Formula	Space group	Theory	Result
Hf2NiC	Cmcm, #63	DFT (r2SCAN)	energy above the convex hull 46 meV atom⁻¹; cohesion energy 7.00 eV/atom; density of states at the Fermi level 0.40 per eV per atom; γ_bare 3.80 mJ/(mol K²); mass per unit volume 12.35 g/cm³; formation energy per atom including spin-orbit coupling -0.754 eV/atom
SrMgAg2Al2	P-3m1	DFT (r2SCAN)	energy above the convex hull 32 meV atom⁻¹; cohesion energy 2.98 eV/atom; density of states at the Fermi level 0.37 per eV per atom; γ_bare 5.22 mJ/(mol K²); mass per unit volume 4.70 g/cm³
Zr6OsCl15	Im-3m	r2SCAN+rVV10	energy above the convex hull 4 meV atom⁻¹; cohesion energy 4.91 eV/atom; density of states at the Fermi level 0.40 per eV per atom; γ_bare 20.9 mJ/(mol K²); mass per unit volume 3.85 g/cm³; formation energy per atom including spin-orbit coupling -1.997 eV/atom
Y6Zn2S3	C2/m, #12	DFT (r2SCAN)	energy above the convex hull 91 meV atom⁻¹; cohesion energy 4.63 eV/atom; density of states at the Fermi level 0.61 per eV per atom; γ_bare 15.7 mJ/(mol K²); mass per unit volume 4.73 g/cm³